Computed values

At the r²SCAN level, a (211) slab of B2 CoHf in Pm-3m shows a workfunction of 3.79 eV.
According to r²SCAN, the (100) surface of Sn2HgBi2 in P4/mbm (12.9 Å film) (remark: doubtful) has a workfunction of 4.08 eV.
According to r²SCAN, a (103) slab of AuPtMg2Sr in I4mm (Mg termination above Pt) has a workfunction of 3.32 eV.
At the TASK level, a (010) slab of VTi2Si3 in Amm2 (d_slab = 5.6 Å) shows a workfunction of 4.27 eV.